{"compound": "Sr2CdI6 (strontium cadmium iodide)", "space_group": "P-31m", "method": "r²SCAN+rVV10", "ionization potential of the 2D sheet [eV]": 7.09, "monolayer electron affinity χ [eV]": 3.60, "overall nucleus-to-nucleus thickness of the 2D sheet [Å]": 3.57, "layer strain upon isolation from the bulk [%]": 0.0, "layer-to-layer distance in the crystal [Å]": 7.03, "closest atomic contact between neighboring layers [Å]": 4.25}
{"compound": "Sb3AsS6", "space_group": "Cmc21", "method": "r²SCAN+rVV10", "ionization potential of the 2D sheet [eV]": 6.31, "monolayer electron affinity χ [eV]": 4.30, "overall nucleus-to-nucleus thickness of the 2D sheet [Å]": 7.28, "layer-to-layer distance in the crystal [Å]": 7.77, "closest atomic contact between neighboring layers [Å]": 3.32}